[r2SCAN+rVV10] Cu2Mo2S5 (space group P312): net spin moment = 0.00 μB per atom
[HSE06+D3(BJ)] TaMoS3Te (space group P3m1), -2% biaxial strain in the (0001) plane (remark: doubtful: the run may have ended in a false, metastable or unconverged electronic or spin state): net spin moment = 0.00 μB per atom
[r2SCAN+rVV10] TlRhO4H2 (space group No. 6): net spin moment = 0.00 μB per atom
[r2SCAN+U] Tl2AgCeCl6 (space group P21/c): net spin moment = 0.10 μB per atom
[DFT (PBEsol)] HoH2O2Cl(010) slab (space group No. 11), 3.6 Å thick: net spin moment = 0.67 μB per atom
[r2SCAN+U+rVV10] VCrF7 (space group No. 2): net spin moment = 0.00 μB per atom
[DFT (r2SCAN)] EuPaN2 (space group R-3m): net spin moment = 0.00 μB per atom
[r2SCAN+rVV10] C14H14Cl2FeN3O3 (space group No. 2): net spin moment = 0.00 μB per atom
[r2SCAN+U+rVV10] MnFr3Br5 (space group No. 140): net spin moment = 0.56 μB per atom
[DFT (r2SCAN)] NbCaLi2F8 (space group No. 82): net spin moment = 0.08 μB per atom
[DFT (r2SCAN)] VNaF6 (space group No. 12): net spin moment = 0.00 μB per atom
[DFT (r2SCAN)] Ru2LaAs2 (space group No. 139): net spin moment = 0.00 μB per atom
[DFT (r2SCAN)] Tc3Fe2Si3 (space group P63/mcm): net spin moment = 0.00 μB per atom
[DFT (r2SCAN)] La3Zn2In2 (space group C2/m): net spin moment = 0.15 μB per atom
[DFT (r2SCAN)] Sn2Ni9Sc (space group No. 123): net spin moment = 0.08 μB per atom
[SCAN] L12 Pt3Fe (remark: not the ground state): net spin moment = 1.20 μB per atom [experiment: Pt3Fe (disordered, Fm-3m): saturation moment per atom = 1 μB (disordered by plastic deformation, 24.9 at.% Fe)]
[DFT (r2SCAN)] AlZn2AgO4 (space group No. 31): net spin moment = 0.00 μB per atom
[r2SCAN+U] LiCe3(PO4)4 (space group P1): net spin moment = 0.04 μB per atom
[r2SCAN+rVV10] Mn2Se3 (space group P-3m1): net spin moment = 1.60 μB per atom
[r2SCAN+U] FeTi4Ge2TaO16 (space group C2/m): net spin moment = 0.00 μB per atom
[rev-vdW-DF2] Fe3N2 (space group No. 139), uniaxially strained by -0.75% along [100] (remark: not the ground state): net spin moment = 0.00 μB per atom
[DFT (r2SCAN)] ZrRh4In3 (space group I4/mmm): net spin moment = 0.00 μB per atom
[PBE+D3] L12 Rh3Ta (space group No. 221): net spin moment = 0.00 μB per atom
[DFT (r2SCAN)] Nb2Co7 (space group C2/m) (remark: doubtful): net spin moment = 1.08 μB per atom
[SCAN+rVV10] CuV2O6 (copper metavanadate) (space group No. 2), uniaxially strained by +0.5% along [001]: net spin moment = 0.11 μB per atom
[r2SCAN+U+rVV10] W5Li7O16 (space group No. 1): net spin moment = 0.00 μB per atom
[DFT (LDA)] L12 Mn3Ge (space group Pm-3m), +2.4% uniaxial strain along [001], other dimensions held: net spin moment = 1.79 μB per atom [experiment: unstrained Mn3Ge (D0_22, I4/mmm): saturation moment per atom = 0.23 μB (298 K, composition Mn3.4Ge)]
[DFT (r2SCAN)] Th4Al6La3LiSi6O10 (space group No. 160): net spin moment = 0.00 μB per atom
[DFT (r2SCAN)] B2 AuSc: net spin moment = 0.00 μB per atom
[DFT (PBEsol)] Co (space group Fm-3m): net spin moment = 1.63 μB per atom [experiment: saturation moment per atom = 1.7 μB (fcc, bulk phase value)]
[DFT (r2SCAN)] GaRuPuH2 (space group No. 63): net spin moment = 0.00 μB per atom
[SCAN] NiRb3O2 (space group No. 136), magnetic ordering: ferromagnetic: net spin moment = 0.17 μB per atom